First-principles data

[r2SCAN+U] AlCrTaO6 in P42nm: unit cell volume (Z = 2) = 180.2 Å³
[LDA] MgCuP in P4/nmm: unit-cell volume = 86.31 Å³, number of formula units Z = 2
[r2SCAN+rVV10] Ge₂O₅Sn in P3̄: cell volume = 605.8 Å³, number of formula units Z = 6
[MACE-MPA-0 (machine-learned potential)] B₄GaIn in Immm (remark: doubtful: it relaxed to a cell whose proportions differ from the given one's by over 8%): unit cell volume = 132.0 Å³, number of formula units Z = 2
[r2SCAN+rVV10] F₃Sb in C222₁: cell volume V (Z = 4) = 264.0 Å³
[PET-MAD-S 1.6 (machine-learned potential)] InSb in Cmcm: unit cell volume (Z = 12) = 683.9 Å³
[PBEsol] IrRhRuW in F222: cell volume V (16 atoms) = 224.7 Å³, volume per atom = 14.04 Å³
[r2SCAN+rVV10] KRbTe in F-43m: unit-cell volume = 576.5 Å³, number of atoms in the cell = 12
[MACE-MPA-0+D3(BJ) (machine-learned potential)] Br₄CuGa in C2/m: unit cell volume = 298.7 Å³, number of atoms in the cell = 12, volume per atom = 24.89 Å³
[r2SCAN] BIr₂ in P4₂/mnm: unit cell volume (6 atoms) = 74.88 Å³, volume per atom = 12.48 Å³
[r2SCAN] PdCu3N in Pm-3m: unit cell volume (Z = 1) = 56.79 Å³
[PBE] BIrLi in Fddd: unit-cell volume (Z = 16) = 596.6 Å³
[PBEsol] FeCr3S8 in R-3: unit cell volume (hexagonal axes) = 510.6 Å³, number of atoms in the cell = 36, volume per atom = 14.18 Å³
[r2SCAN] Nb4TaTi3Si4 in C2/m: cell volume (24 atoms) = 382.9 Å³, volume per atom = 15.95 Å³
[r2SCAN] CoCr₂Mn₂O₈ in Imm2: unit cell volume (Z = 2) = 276.9 Å³
[r2SCAN] Cl₆SnZn in R3̄: volume of the conventional unit cell (hexagonal axes) = 554.2 Å³, number of formula units Z = 3
[PW91] B1 InN: conventional cell volume = 103.5 Å³, number of atoms in the cell = 8, volume per atom = 12.94 Å³
[rev-vdW-DF2] InGaSSe2 in R3m: volume of the unit cell (hexagonal axes) = 372.5 Å³, number of atoms in the cell = 15
[r2SCAN] RhGa in P213: unit cell volume (8 atoms) = 112.2 Å³
[r2SCAN] Au₆SnSr₂ in C2/m: volume of the conventional unit cell (Z = 2) = 417.8 Å³, volume per atom = 23.21 Å³
[r2SCAN+rVV10] Rb4Sc19In10 in P-3m1: conventional cell volume (Z = 1) = 1011 Å³, volume per atom = 30.64 Å³
[r2SCAN] ordered Cd₀.₈₇₅Hg₀.₁₂₅Se in P3m1: conventional cell volume = 463.3 Å³, number of atoms in the cell = 16
[MACE-MPA-0 (machine-learned potential)] O₄SiTi in I4₁md: unit cell volume (Z = 4) = 223.5 Å³
[r2SCAN+rVV10] Ba4OI6 in P63mc: unit cell volume = 863.9 Å³, number of formula units Z = 2, volume per atom = 39.27 Å³
[PBE] MgCdHg2Te4 in Pmm2: volume of the unit cell = 288.7 Å³, number of formula units Z = 1
[PBEsol] LuRbO2 in R-3m: cell volume V (hexagonal axes) = 219.8 Å³, number of atoms in the cell = 12, volume per atom = 18.32 Å³
[PET-OMat-S (machine-learned potential)] Cr₂HfN₅Ti₂ in R3̄m (remark: not the ground state): unit cell volume (hexagonal axes) = 290.1 Å³, number of atoms in the cell = 30
[r2SCAN] CaIrLaSr₂ in P4/mmm: volume of the conventional unit cell (Z = 1) = 202.5 Å³, volume per atom = 40.49 Å³
[PBEsol] Rh₃Zn in P6̄m2: conventional cell volume (4 atoms) = 53.83 Å³, volume per atom = 13.46 Å³
[HSE06] MoNb₇Ta₄ in I4/mmm: unit cell volume = 423.8 Å³, number of formula units Z = 2
[PET-MAD-S 1.6 (machine-learned potential)] Mg₂PbTe₆Zn₃ in P3m1: unit cell volume = 393.1 Å³, number of atoms in the cell = 12, volume per atom = 32.75 Å³
[PBE] FePPt in P6̄2m: cell volume V = 125.9 Å³, number of atoms in the cell = 9